Formula; Space group; Case; Method; Result
MgLiCsS2; I-4m2, No. 119; -; PBEsol; "lowest optical phonon at the zone centre (negative if imaginary) 60.53 cm⁻¹; mean electronic relative permittivity 4.023; long-wavelength refractive index (mean over directions) 2.006; birefringence (extraordinary less ordinary index) -0.044"
La2AsSe; P4/mmm, No. 123; -; HISS; lowest optical phonon at the zone centre (negative if imaginary) 79.08 cm⁻¹
AuCaAs; P-6m2, No. 187; uniaxial strain ε = +4.5% along [1-100]; HSE06; lowest optical phonon at the zone centre (negative if imaginary) 50.76 cm⁻¹
NbY6S12; R-3, No. 148; -; MACE-MPA-0 (machine-learned potential); lowest optical phonon at the zone centre (negative if imaginary) -107.8 cm⁻¹
CuBa3N2O; P4/mmm, No. 123; -; LDA; lowest optical phonon at the zone centre (negative if imaginary) 62.60 cm⁻¹
ZnMg3KPAs2; Pmm2, No. 25; -; PET-OMat-S+D3(BJ) (machine-learned potential); lowest optical phonon at the zone centre (negative if imaginary) 40.04 cm⁻¹
BiSr2Br2; I4/mmm, No. 139; -; r²SCAN; lowest optical phonon at the zone centre (negative if imaginary) 21.51 cm⁻¹
SnAu2Mg; Fm-3m, No. 225; -; vdW-DF-cx; lowest optical phonon at the zone centre (negative if imaginary) 67.20 cm⁻¹
D022 Pt3V; -; uniaxial strain ε = +1.5% along [110]; HSE06; lowest optical phonon at the zone centre (negative if imaginary) 87.60 cm⁻¹
V2SiMoC4; P3m1, No. 156; under biaxial strain of -0.5% in the (0001) plane; r²SCAN; lowest optical phonon at the zone centre (negative if imaginary) 84.32 cm⁻¹
AlPS3Se; P1, No. 1; under biaxial strain of +0.8% in the (001) plane; r²SCAN; "lowest optical phonon at the zone centre (negative if imaginary) 82.26 cm⁻¹; mean electronic relative permittivity 4.958; long-wavelength refractive index (mean over directions) 2.227"
CaMgO2; R-3m, No. 166; under biaxial strain of -0.8% in the (0001) plane; r²SCAN; "lowest optical phonon at the zone centre (negative if imaginary) 215.8 cm⁻¹; mean electronic relative permittivity 3.383; long-wavelength refractive index (mean over directions) 1.839; birefringence (extraordinary less ordinary index) 0.004"
Ta2Sr2O7; Cmcm, No. 63; under 10 GPa; r²SCAN; "lowest optical phonon at the zone centre (negative if imaginary) -84.46 cm⁻¹; mean electronic relative permittivity 4.201; long-wavelength refractive index (mean over directions) 2.050"
SnPb3S2Se2; Cmmm, No. 65; -; PBEsol; lowest optical phonon at the zone centre (negative if imaginary) -65.86 cm⁻¹
Mg2CdHg4S7; R3m; +1.5% biaxial strain in the (0001) plane, other dimensions held; r²SCAN; lowest optical phonon at the zone centre (negative if imaginary) 17.62 cm⁻¹
Sn3Si2Ge; Imm2, No. 44; under biaxial strain of -0.5% in the (001) plane; PET-OMat-S+D3(BJ) (machine-learned potential); lowest optical phonon at the zone centre (negative if imaginary) 57.12 cm⁻¹
GaBNAs; P-6m2; -; PET-OMAD-S+D3(BJ) (machine-learned potential); lowest optical phonon at the zone centre (negative if imaginary) -116.0 cm⁻¹
GaAu3Ca2; Pmm2, No. 25; lattice parameters set to Ba2Au3Ga values; PBEsol; lowest optical phonon at the zone centre (negative if imaginary) 17.38 cm⁻¹